- monoclinic Hf$_2$TiSe$_5$S [Cm, monoclinic]: r2SCAN+D3(BJ) average distance between S and its 3 nearest neighbours 2.471 Å, average distance between Se and its 3 nearest neighbours 2.636 Å